* MgCd6SeTe6 in R3m, no. 160: DFT-LDA unit cell volume (hexagonal axes) 1365 Å³, number of atoms in the cell 42
* CdHgSe2 in R-3m: PET-OMAD-S (machine-learned potential) volume of the unit cell (hexagonal axes) 271.0 Å³, number of formula units Z 3